| Compound | Space group | Functional | Depth of the opposite-spin VBM below the overall VBM [eV] | Width of the fully spin-polarized energy window above the CBM [eV] |
|---|---|---|---|---|
| CeNbO4 | I41/a | r²SCAN+U | 2.96 | 0.10 |
| C12H12Br2CuN2 | C2/c | r²SCAN+rVV10 | 0.01 | 0.70 |